Computed values

r²SCAN run on AgPuAsO in P4/nmm finished: heat of formation = -1.7 eV/atom